{"compound": "TlCu(SeO4)2", "space_group": "R-3", "method": "DFT-HSE06", "calculated lowest direct bandgap [eV]": 1.51, "calculated band gap with SOC [eV]": 1.50}
{"compound": "CeZnAsN", "space_group": "R-3m", "method": "DFT-r2SCAN", "first-order pressure coefficient of the electronic gap [meV/GPa]": 21.1, "calculated volume deformation potential of the band gap a_V [eV]": -1.99, "calculated volume deformation potential of the minimum direct band gap [eV]": -2.31, "bulk modulus under hydrostatic loading [GPa]": 94.2}
{"compound": "Ba2Ga2SiO7", "space_group": "P21", "method": "DFT-r2SCAN", "bulk modulus B_0 [GPa]": 95}
{"compound": "chalcopyrite magnesium germanium arsenide", "system": "Ge-on-Mg antisite (Ge_{Mg})", "method": "r2SCAN with HSE06 band edges", "(2+/+) level relative to the valence band maximum [eV]": 0.76, "(2+/+) level's depth below the conduction band minimum [eV]": 0.75, "(+/0) level relative to the valence band maximum [eV]": 1.01, "donor ionization energy (+/0) [eV]": 0.50}